Calculated properties

Im-3m V(110) on Fm-3m Cs2GeF6(110), fit 3 was studied in r²SCAN+rVV10 with HSE06 band edges (remark: this method failed a lab check: a barrier's change between two metals on one substrate), where its Schottky barrier to the conduction band equals 1.55 eV and its Schottky barrier to the valence band equals 7.25 eV. Th2Ga (I4/mcm, #140) was studied in DFT-r2SCAN, where its N(EF) with SOC equals 0.87 per eV per atom. Within r²SCAN+rVV10, Hf2ZrN4 (Cmcm) is found to have a modulus of rigidity of 143 GPa and a Young's modulus of 361 GPa. CuPt-ordered GaAs0.5P0.5 (R3m, #160) was studied in DFT-r2SCAN, where its wavenumber of the most intense Raman band equals 273 1/cm, its percentage share of the strongest Raman line in the spectrum's area equals 35, its Raman efficiency dS/dΩ of the most intense line equals 700 ×10⁻⁹ per cm per sr, its combined scattering efficiency of all Raman-active modes equals 2000 ×10⁻⁹ per cm per sr and its average electronic dielectric constant equals 10.33. Within DFT-r2SCAN, Mg2IrCu3 (P6_3/mmc, #194) is found to have a net magnetic moment μ of 0.0 μB/atom. GeSb2Se4 (R-3m, #166) (at 0.5 GPa) was studied in DFT (LDA), where its lowest optical-branch frequency at the BZ center (negative for an imaginary mode) equals 45.44 1/cm. The Ca(Al)-Ga(Al) complex in sapphire (aluminium oxide) was studied in PBE0 (remark: some electrons of Ca_Al–Ga_Al(-3) may be the host's own; some electrons of Ga_Al(-2) may be the host's own), where its association energy (> 0 is attractive) for (Ca(Al)-Ga(Al)) (q = -3) from Ca(Al) (q = -1) + Ga(Al) (q = -2) equals -0.56 eV. V(Ti) (q = 0) in Ti2NbIn (P4/mmm, #123) (32-atom cell, from the pure elements) was studied in DFT-PBEsol, where its formation enthalpy equals 2.6 eV. Within DFT-HSE06, Cr2Mn3Al (P4/mmm, #123) (remark: without LO-TO splitting) is found to have a highest-frequency Γ mode without LO–TO splitting of 442 1/cm. Within DFT-r2SCAN, CsTl2AlF6 (R-3m, #166) is found to have an effective mass of electrons in the (001) plane of 0.61 m_0 and an effective mass of electrons along the crystallographic c axis of 0.65 m_0. Rb3P11 (Pbcn, #60) was studied in r²SCAN+rVV10, where its density of states effective mass for electrons equals 1.1 m_0, its effective density of states at the conduction band edge at 300 K equals 3e+19 per cm³, its energy distance from the lowest conduction band to the next equals 0.05 eV, its mh* equals 10 m_0, its hole DOS mass mdh equals 12 m_0 and its VB effective density of states at 300 K equals 1e+21 per cm³. PbFCl-type calcium chloride fluoride (at 600 K) was studied in DFT-r2SCAN, where its frequency below which phonons contribute 50% of κL equals 104 1/cm and its frequency below which phonons contribute 90% of κL equals 269 1/cm. Within optB88-vdW, ScHfCuZn (P4mm, #99) is found to have a V/N of 18 A^3/atom. Within DFT-r2SCAN, Mn3Pd3Pt2 (Cmmm, #65) is found to have a net magnetic moment μ of 0.5 μB/atom. CaHfSiO5 (C2/c) was studied in DFT-r2SCAN, where its mh* along c equals 0.53 m_0. Within DFT-r2SCAN, LaLuO3 (R-3) is found to have an ωLO,max of 575 1/cm. Within DFT-r2SCAN, ordered Mg0.2Zn0.8Se (P3m1, #156) is found to have a Psp of 56.8 μC/cm2, a barrier height for polarisation switching, upper bound of 194 meV/atom, a polar well depth ΔE per atom (upper bound) of 139 meV/atom, an upper limit of the intrinsic coercive field of 62.3 MV/cm and an energy of the nonpolar reference structure relative to the polar phase of 139 meV/atom. A15 V3Si (Pm-3n) (+1.5% uniaxial strain along [111], other dimensions held) was studied in DFT-r2SCAN, where its DOS near EF (about ±0.2 eV) equals 1.428 states/eV per atom and its uniaxial stress (tension positive) equals 4.148 GPa. Within DFT-r2SCAN, K2ZnSnTe4 (I-42m, #121) is found to have a highest principal lattice thermal conductivity (LTC) at 300 K from an r2SCAN phonon BTE calculation of 2.19 W/(m K). Ba3YTe4 (P2/c, #13) was studied in r²SCAN+rVV10, where its DOS at the Fermi level equals 0.34 per eV per atom. a monoclinic gallium(III) selenide (010)/cubic silicon(111) junction, fit 4 was studied in r²SCAN+rVV10 with HSE06 band edges, where its ΔEv (film relative to the substrate) equals -0.301 eV and its ΔEc (film relative to the substrate) equals 0.639 eV. Within r²SCAN+rVV10, Si substituting for Li in ferroelectric LiNbO3 (R3c) (25% Si) is found to have a calculated maximum gap around the Fermi energy of 3.267 eV and a calculated energy of the lowest unoccupied state relative to the highest occupied state of 0.148 eV. In the lab, undoped LiNbO3 (trigonal, R3c) shows a band gap of 4.0 eV. Within DFT-r2SCAN, YMg6Zn6 (Immm, #71) is found to have a plasma frequency of 4.97 eV, an rms band velocity at the Fermi level of 8.42 ×10⁵ m/s, an electrical resistivity times electron MFP of 17.9 ×10⁻¹⁶ Ω m², an ωp,min of 4.07 eV, an ωp,max of 6.03 eV and a ρ × λ (best axis) of 12.9 ×10⁻¹⁶ Ω m². Within r²SCAN+rVV10, Rb2GaNpCl6 (P-1) is found to have a magnetic moment on the neptunium atom of 3.67 μB.